Computed values

| Compound | Space group | Case | Functional | Remark | Result |
|---|---|---|---|---|---|
| GaSe2 | Pm | - | r²SCAN+rVV10 | - | elastic constant (C11) 36.9 GPa; elastic constant (C12) 4.3 GPa; elastic constant (C13) 5.5 GPa; elastic constant (C22) 116 GPa; elastic constant (C23) 6.1 GPa; elastic constant (C33) 62.8 GPa |
| orthorhombic HfSn3Zr4N2 | Fmmm, #69 | at the lattice parameters of HfTi3Zr4N2 | HSE03 | doubtful | density of states within about 0.2 eV of the Fermi level 0.393 states/eV per atom |
| Sr2Zn3Ga5 | P-4m2 | - | r2SCAN meta-GGA | - | reflectance (450 nm) 56 %; reflectance (550 nm) 58 %; reflectance (633 nm) 61 %; reflectance (650 nm) 60 % |
| tetragonal Y5Cu4Al | P4/mmm, #123 | - | r2SCAN meta-GGA | - | formation energy -0.27 eV per atom |
| NbIrSe4 | Pmn21 | - | r²SCAN+rVV10 | - | mean electron effective mass 1.00 electron masses |
| ScAgS2 | P-3m1 | - | HSE06 hybrid DFT | - | calculated band gap 1.93 eV |
| orthorhombic dinitrogen monoxide (N2O) | Pnma, #62 | - | r²SCAN+rVV10 | - | volume 14.5 Å³ per atom |
| cubic V2TcFe | Fm-3m, #225 | - | r2SCAN meta-GGA | - | bulk modulus 177 GPa |
| tetragonal lead nickel vanadate (PbNi2V2O8) | I41cd, #110 | neutral O monovacancy (v_O), O-rich | r²SCAN+U | - | formation energy 4.91 eV |
| orthorhombic MnNi3Zn4 | Immm, #71 | - | r2SCAN meta-GGA | - | resistivity times mean free path along worst axis 23.3 ×10⁻¹⁶ Ω m²; spin polarisation of current 29 % |
| orthorhombic Y3ScSi2 | Immm, #71 | - | r2SCAN meta-GGA | - | elastic constant (C11) 116 GPa; elastic constant (C12) 43.1 GPa; elastic constant (C13) 33.8 GPa; elastic constant (C22) 124 GPa; elastic constant (C23) 41.2 GPa; elastic constant (C33) 181 GPa |
| MgF2 | Pbcn | interstitial F | HSE06 hybrid DFT | - | transition level above valence band (+1/0) 1.00 eV; transition level below conduction band (+1/0) 8.67 eV; transition level above valence band (0/-1) 2.94 eV; transition level below conduction band (0/-1) 6.72 eV |